Calculated properties

1. Fe2Ge3Si (space group Fmm2): GGA-PBE magnetic moment 0.00 μB per formula unit